Computed values

formula & symmetry & functional & remark & mixing energy relative to Sr$_{3}$Pt and Sr$_{3}$Ag in the R$\bar{3}$c structure [meV atom⁻¹] \\
\hline
Sr12Ag3Pt & R-3 & SG4 & doubtful: it includes the strain energy of another functional's geometry & -5.256 \\